Calculated properties

ZrSeS/Mo₀.₇₅W₀.₂₅Se₂ bilayer | HSE06 with r2SCAN's spin-orbit shift | computed energy gap of Mo₀.₇₅W₀.₂₅Se₂ 1.776 eV | computed energy gap of ZrSeS 1.376 eV
In2Se3-tet/MoSSe bilayer | HSE06 with r2SCAN's spin-orbit shift | computed energy gap of MoSSe 1.938 eV | computed energy gap of In₂Se₃-tet 1.504 eV
HfSe₂/WTe₂ bilayer | HSE06 with r2SCAN's spin-orbit shift (remark: unreliable, as it has next to no gap) | computed energy gap of WTe₂ 1.14 eV | computed energy gap of HfSe₂ 1.13 eV